* MgCoFeO4 [Imma]: r2SCAN magnetic moment 0.00 μB per formula unit
* Cs2ZrSnTe4 [P2/c]: r2SCAN+rVV10 magnetic moment 0.00 μB per formula unit
* CuReO4 [I4_1/a]: r2SCAN+U+rVV10 total magnetic moment per formula unit 0.00 μ_B
* Fe4Ir2GaSi [P-4m2]: HSEsol net moment per formula unit 12.47 μB
* Ti2AlB2 [R-3m]: r2SCAN+rVV10 magnetic moment 0.00 μB/formula unit
* Ag2CuTaTe4 [P-42m]: r2SCAN magnetic moment 0.00 μB per formula unit
* KYS2 [R-3m]: PBE total spin moment per formula unit 0.00 μB
* LaYIr4 [R-3m]: r2SCAN magnetic moment 0.00 μB/formula unit
* FeNiZn2 [P4/mmm]: vdW-DF total magnetic moment 2.31 μB per formula unit
* HgBe4Te5 [I-4m2]: r2SCAN magnetic moment 0.00 μB/formula unit
* Hf2TiN3 [I4/mmm]: PBEsol total spin moment 0.00 μB/formula unit
* La4Pd3Sn [Pmm2]: r2SCAN+rVV10 magnetic moment per formula unit 0.00 μB